r2SCAN+U run on orthorhombic Sr4Ti4O11 (Amm2) (remark: has imaginary modes; may be too low, without LO-TO splitting) finished: maximum phonon frequency = 736 cm⁻¹
r²SCAN run on rhombohedral Pd12Cu6Bi (R-3) finished: Fermi-level density of states g(EF) in the presence of SOC = 0.62 per eV per atom
r²SCAN run on tetragonal Rh2PdIn3 (P4/mmm) finished: perceptual lightness L* = 72, a* = 5, b* value = 4, C* (CIELAB color) = 6
r2SCAN with HSE06 band edges run on orthorhombic W2O3(PO4)2 (Pnma), H at an interstitial site (H_i) (remark: further charges may be stable) finished: E(0/+1) - E_VBM = 3.08 eV, E_CBM - E(0/+1) = 0.88 eV